Calculated properties

* ZnNiO₂ (Pmmm): PET-OMat-S (machine-learned potential) Debye temperature (elastic) 518.7 K
* Li₂ZnBr₄ (lithium tetrabromozincate) (P-42m): PBEsol Debye temperature (elastic) 144.5 K
* LiCd2InSe4 (I-42m): PBEsol Debye temperature (elastic) 185.5 K
* RuIr₃ (Pmmm): r²SCAN Debye temperature (elastic) 478.4 K
* Sr₄BaS₅ (I4/mmm): HSE06 Debye temperature (elastic) 314.1 K
* Zr3CuP (Cmcm): PBEsol Debye temperature (elastic) 292.6 K
* Sc₅InN₆ (P-3m1): r²SCAN Debye temperature (elastic) 784.6 K
* Ge₂ZrTiO₈ (Cmm2): PBEsol Debye temperature (elastic) 684.9 K
* IrCuZn₆ (Pmm2): PBEsol Debye temperature (elastic) 322.0 K
* Sr3Ag2Cd2P4 (P-3m1): r²SCAN Debye temperature (elastic) 309.9 K
* CsKS (P4₂/mmc): PBEsol Debye temperature (elastic) 135.1 K
* WRuCo₂ (P4/mmm): HSE06 Debye temperature (elastic) 534.9 K
* HfLu₂Au (P4/mmm): HSE06 Debye temperature (elastic) 203.3 K
* AgGaSeS (Pmm2), 1 + 1 superlattice: PBEsol Debye temperature (elastic) 230.6 K
* GeSi7C2 (R3m): r²SCAN Debye temperature (elastic) 646.8 K